Computed values

According to r2SCAN, Ag2SbGaTe4 [C2, No. 5] has a total energy with respect to the Fmm2-ordered phase of 14.83 meV per atom.